DFT results

DFT-r2SCAN predicts that Zr4CuZn [P4/mmm] has an absorption cross section per unit volume of a small sphere in water from 400 to 700 nm of 13 μm²/μm³ and an absorption cross section per unit volume of a small sphere in water from 700 to 1350 nm of 4.6 μm²/μm³.
r2SCAN+U predicts that orthorhombic Ni$_2$PaTeO$_8$ [Cmmm] has a Fermi-level density of states of 0.24 per eV per atom.
DFT-r2SCAN predicts that cubic HfCoIrIn [F$\bar{4}$3m] has an elastic constant C$_{11}$ of 253 GPa, an elastic constant C$_{12}$ of 147 GPa and an elastic constant C$_{44}$ of 105 GPa.
DFT-r2SCAN predicts that tetragonal FePt$_9$In$_2$ [P4/mmm] has a Bader volume averaged over Fe sites of 9.5 Å^3, a Bader volume averaged over Pt sites of 17.0 Å^3 and a Bader volume averaged over In sites of 12.8 Å^3.
DFT-r2SCAN gives monoclinic Te$_2$O$_5$ [P2$_1$] (at T = 600 K) a median mean free path Λ of thermal energy carriers of 18 nm, a median group velocity of heat-carrying phonons of 2.3 km s⁻¹ and a median phonon lifetime (heat-carrying modes) of 7.8 ps.
DFT-r2SCAN predicts that orthorhombic Dy$_2$Al$_3$Ge$_4$ [Cmce] has a N_5d(E$_F$) of Dy in states/(eV·Dy atom) of 0.34, a N_3p(E$_F$) of Al in states/(eV·Al atom) of 0.10, a N_4s(E$_F$) of Ge in states/(eV·Ge atom) of 0.033 and a N_4p(E$_F$) of Ge in states/(eV·Ge atom) of 0.14.
AM05 predicts that the Zn$_\text{In}$ defect in tetragonal MgPt$_2$In [P4/mmm] (1/8 substitution) (remark: doubtful: it includes the strain energy of another functional's geometry) has a substitution energy E$_{sub}$ of -0.28 eV.
HISS gives 1T-SiTe2 [P-3m1] (+2.4% uniaxial strain along [1-100], other dimensions held) a theoretical energy band gap of 0.00 eV.